PbC12N4H10Br2 [P-1] was studied in r2SCAN+rVV10 shifted to the HSE06 gap, where its refractive index at long wavelengths equals 1.93, its electronic permittivity equals 3.72, its refractive index at 589 nm equals 2.04, its birefringence at long wavelengths equals 0.480, its birefringence at 589 nm equals 0.622 and its onset of direct absorption at 1 per μm equals 2.66 eV.